Calculated properties

rhombohedral Sb2Te3 (0001)/orthorhombic Sr3As4 (010) junction by r²SCAN+rVV10 → work of separation 0.482 J/m², shortest distance across 2.83 Å, interface dipole 1.18 eV